Simulation summary

When Cs2 F5 Zn1 in No. 123 is calculated with r2SCAN, the unit cell volume (Z = 1) is 170.8 Å³.
When Mo15 Nb1 in No. 221 is calculated with PET-OMAD-S (machine-learned potential), the unit-cell volume (16 atoms) is 247.2 Å³.
We ran PBEsol on Au1 P1 Sr1 in No. 119 and found that its volume of the unit cell is 271.2 Å³, its number of atoms in the cell is 12 and its volume per atom is 22.60 Å³.
We ran HSE06+D3 on Ca1 Cl12 Hg3 Pb1 in No. 5 and found that its unit cell volume (34 atoms) is 951.0 Å³.